Calculated properties

We ran r2SCAN+rVV10 on SnGe<sub>5</sub> (10-1) (P-1) and found that its surface formation energy is 1.1 J/m².
We ran optB88-vdW on the point defect Mg<sub>Ag</sub> in Ca<sub>5</sub>Ag<sub>2</sub>Cd (Fmmm) (1/8 substitution) and found that its electronic DOS in a window of about ±0.4 eV centered on the Fermi energy is 0.764 states/eV per atom.
When RhSnSbO<sub>6</sub> (P4<sub>2</sub>nm) is calculated with r²SCAN, the first-order pressure coefficient of the electronic gap is 31.8 meV/GPa, the calculated band-gap deformation potential dE_g/d ln V is -6.97 eV, the calculated hydrostatic deformation potential of the lowest direct gap (dE/d ln V) is -5.59 eV and the bulk modulus B is 219 GPa.
We ran r²SCAN on ZnInF<sub>4</sub> (P1) (remark: signs depend on the cell's orientation) and found that its ionic contribution to the electro-optic coefficient r<sub>61</sub> is -2.14 pm/V, its ionic contribution to the electro-optic coefficient r<sub>21</sub> is -1.69 pm/V, its ionic contribution to the electro-optic coefficient r<sub>13</sub> is -1.56 pm/V, its ionic contribution to the electro-optic coefficient r<sub>11</sub> is -0.91 pm/V, its ionic contribution to the electro-optic coefficient r<sub>41</sub> is 0.77 pm/V and its ionic contribution to the electro-optic coefficient r<sub>33</sub> is 0.76 pm/V.
We ran HSE06 + SOC on p-type carriers in SrLaAsTe (R3m) and found that its thermopower S with 1e+18 carriers/cm³ at 900 K is 586 μV/K, its thermopower S with 1e+19 carriers/cm³ at 900 K is 400 μV/K, its thermopower S with 1e+20 carriers/cm³ at 900 K is 218 μV/K and its thermopower S with 1e+21 carriers/cm³ at 900 K is 96 μV/K.
When NiInTeO<sub>6</sub> (P4<sub>2</sub>nm) is calculated with HSE, the maximum absolute local magnetic moment on Ni (atomic-sphere integration) is 1.02 Bohr magnetons.
When zinc fluoborate (Zn(BF<sub>4</sub>)<sub>2</sub>) (C2/m) is calculated with r2SCAN+rVV10 shifted to the HSE06 gap, the photon energy hν at the 1 per micron onset of direct absorption is 9.57 eV, the calculated excess of the optical onset over the energy gap is 0.55 eV, the photon energy hν at the 10 per micron onset of direct absorption is 10.21 eV, the α<sub>dir</sub>(589 nm) is 0.00 per μm and the photovoltaic efficiency limit of a 0.5 μm film from direct optical transitions is 0.0 %.
We ran r²SCAN on Na<sub>2</sub>MgCl<sub>4</sub> (Pbam) and found that its √⟨u_a²⟩ of Cl at 298 K is 0.126 Å, its RMS atomic displacement (Cl, b axis, 298 K) is 0.132 Å and its r.m.s. amplitude of thermal vibration of Cl along the c-axis at T = 298 K is 0.124 Å.
When a-Si<sub>43</sub>N<sub>29</sub>H<sub>28</sub> (density 2.331 g/cm³) is calculated with r2SCAN+rVV10 (remark: a learned potential made the glass; this method failed its lab check; its conductivities tend to be low), the Allen–Feldman κ at 600 K is 0.925 W/(m K).
We ran HSE on Na<sub>4</sub>VO<sub>4</sub> (P-1) and found that its calculated lowest direct bandgap is 2.24 eV.
When antimony-121 Mössbauer spectra of Ba<sub>2</sub>Pd<sub>3</sub>PtSb<sub>4</sub> (P-4m2) is calculated with r²SCAN, the ⟨δ⟩ relative to InSb is 0.12 mm/s.
We ran r2SCAN+rVV10 on the (101) surface of BeSnSb2 (I-42d) (ending in half a plane of Sb over Be, from the bulk band edges) and found that its VBM depth below vacuum is 4.4 eV.
When Co<sub>2</sub>WAl (P4/mmm) is calculated with r²SCAN, the resistivity–mean free path product along the worst axis is 18.6 ×10⁻¹⁶ Ω m².
We ran r2SCAN+rVV10 on lead disulfide (PbS<sub>2</sub>) (P-3m1) and found that its bulk elastic modulus is 34 GPa.
When a 2D sheet of Sb<sub>6</sub>SSe<sub>3</sub>Te<sub>5</sub> (Cm) (1-layer-thick film) is calculated with r2SCAN+D4, the cleaving energy is 0.2 J/m².
We ran r2SCAN+rVV10 on SrLaSe<sub>2</sub> (P4/mmm) and found that its plasma frequency is 4.06 eV, its root-mean-square Fermi velocity is 7.22 ×10⁵ m/s, its product of electrical resistivity ρ and carrier mean free path λ is 21.8 ×10⁻¹⁶ Ω m², its lowest plasma frequency ω<sub>p</sub> is 3.92 eV, its ω<sub>p</sub>,max is 4.14 eV and its product of bulk resistivity and mean free path (ρ<sub>0λ</sub>) along the optimal axis is 20.9 ×10⁻¹⁶ Ω m².
We ran r2SCAN + SOC on YAgMgTe<sub>3</sub> (P2<sub>1</sub>/m) and found that its valence-band spin-splitting energy is 0.00 meV, its valence-band spin-splitting strength α<sub>v</sub> is 0.00 eV Å, its CB spin splitting is 0.00 meV and its spin-splitting coefficient α<sub>CB</sub> is 0.00 eV Å.
We ran r²SCAN on BaNi<sub>4</sub>As<sub>2</sub> (R-3m) and found that its ΔE<sub>f</sub> is -0.5 eV/atom.
When La<sub>2</sub>RhGa<sub>2</sub> (C2/m) is calculated with r²SCAN, the C<sub>11</sub> is 94.1 GPa, the C<sub>12</sub> is 51.7 GPa, the C<sub>13</sub> is 45.4 GPa, the C<sub>22</sub> is 80.8 GPa, the C<sub>23</sub> is 58.8 GPa and the C<sub>33</sub> is 103 GPa.
We ran r2SCAN + SOC on Sc<sub>12</sub>Co<sub>6</sub>Sb (Im-3) and found that its Sc orbital magnetic moment (spin quantization axis along a) is -0.002 Bohr magnetons and its Co orbital magnetic moment (spin quantization axis along a) is 0.026 Bohr magnetons.
We ran GGA-PBEsol on BaLaHf<sub>2</sub>O<sub>5</sub> (P4/mmm) and found that its elastic stiffness c33 is 210.8 GPa, its elastic stiffness c44 is 66.11 GPa, its ν<sub>VRH</sub> is 0.261, its longitudinal acoustic velocity (polycrystalline average) is 5.491 km/s, its polycrystalline shear wave velocity is 3.124 km/s and its Debye temperature (elastic) is 421.5 K.
When Mg<sub>2</sub>CdZnSe<sub>4</sub> (11-20) (P3m1) (10.4 Å thick layer) is calculated with HSE, the average distance from each atom to its closest neighbor is 2.506 Å, the slab thickness between the outermost nuclei is 8.952 Å and the min. internuclear distance is 2.389 Å.
We ran r²SCAN on Ag<sub>7</sub>Au (Fm-3m) and found that its average Bader volume of Ag is 16.9 Å^3 and its average Bader volume of Au is 19.9 Å^3.
We ran r2SCAN+rVV10 with HSE06 band edges on the point defect Co<sub>Mg</sub> in BaMgBiF (P4/nmm) (growth conditions most conducive to defect formation) and found that its formation energy (charge +3, Fermi level at VBM) is 2.38 eV, its formation energy (charge +2, Fermi level at VBM) is 1.63 eV, its formation energy (charge 0, Fermi level at VBM) is 1.39 eV, its formation energy (charge -1, Fermi level at VBM) is 2.03 eV and its formation energy (charge -2, Fermi level at VBM) is 4.12 eV.
When LiHfNO (Pmmn) is calculated with GGA-PBEsol, the static dielectric constant κ is 31.
When MgPtZn (P-62m) is calculated with r²SCAN, the N(E<sub>F</sub>) including spin-orbit coupling is 0.30 per eV per atom and the cohesive energy with SOC is 3.40 eV/atom.
We ran r²SCAN on GaAl4N2P3 (I-4m2) and found that its cell volume per atom is 16 Å3/atom.
We ran r²SCAN on Ta<sub>2</sub>AsTe (P-6m2) and found that its bulk elastic modulus is 156 GPa.
We ran r2SCAN+rVV10 with HSE06 band edges on In(101) bonded to zircon-type HfSiO<sub>4</sub>(100) and found that its n-type SBH is 2.23 eV.
When BaSrMnS<sub>3</sub> (Pnma) is calculated with r2SCAN+rVV10, the Ba 5p PDOS per atom integrated over occupied states is 6.0, the occupied Ba 5p band centre relative to the VBM is -11.97 eV, the Mn 3d PDOS per atom integrated over occupied states is 5.4, the occupied Mn 3d band centre relative to the VBM is -2.32 eV, the S 3p PDOS per atom integrated over occupied states is 5.3 and the occupied S 3p band centre relative to the VBM is -1.99 eV.
We ran r²SCAN on Hf<sub>2</sub>Ir<sub>2</sub>Au (P4/mbm) and found that its density of states at the Fermi level is 0.52 per eV per atom.
When Ti<sub>3</sub>PtGa<sub>2</sub> (P4/mmm) is calculated with r²SCAN, the bulk elastic modulus is 146 GPa.